Formula, Space group, Functional, Remark, Net magnetic moment [μB/formula unit]
HfTa2W2B4C3, P-6m2, PBEsol, -, 0.00
orthorhombic SrZrTeSe2, "Pnma, no. 62", r²SCAN+D3, -, 0.00
ThCr2Si2-type PrCo2Si2, I4/mmm, PBE, other calculations of this phase find no net moment, 1.92
tetragonal MnScHf2N4, "P4/mmm, no. 123", r2SCAN, -, 4.33
tetragonal Cu2SiO4, "I-42d, no. 122", r²SCAN+U, -, 0.00
tetragonal SrCuF4, "I4/mcm, no. 140", r²SCAN+U+rVV10, -, 0.00
tetragonal CePt2Ge2, "P4/nmm, no. 129", r2SCAN, -, 0.00
triclinic Na3Os2Sb5, "P1, no. 1", r2SCAN, -, 0.00
rhombohedral HfNb2MoO6, "R3, no. 146", MS-PBEl, -, 0.00
orthorhombic Mn2HgS2Te, "Imm2, no. 44", HLE16, not the ground state, 10.00
cubic BaSrMn2O6, "Fm-3m, no. 225", optB86b-vdW, not the ground state, 5.99
monoclinic CuNiO2, "C2/m, no. 12", vdW-DF-cx, -, 0.00
monoclinic Ti3RhCo4Ir4, "P2/m, no. 10", PBEsol, -, 0.23
orthorhombic MnFe5Pt2, "Pmmm, no. 47", BLYP, another spin order may be lower, 18.02
beta-hafnium nitride iodide, -, r2SCAN, -, 0.00
tetragonal cerium niobate, "I41/a, no. 88", TASK, -, 1.00
α-uranium(VI) oxide, "P-3m1, no. 164", r²SCAN+rVV10, -, 0.00
PtGa, P213, r2SCAN, -, 0.00
EuGe2-type CaSi2, P-3m1, vdW-DF-cx, -, 0.00
CrW2O6, Cm, r²SCAN+U, -, 6.00
monoclinic La47MgNi15C, "Cm, no. 8", r2SCAN, the magnetic order is undecided, 1.48
Fe2CoMn2, I4mm, LDA, another spin order may be lower, 8.86
monoclinic BaFeF6, "C2/m, no. 12", r²SCAN+U, the magnetic order is undecided, 4.0
monoclinic CuBi2F8, "C2/m, no. 12", BLYP+U, another spin order may be lower, 1.00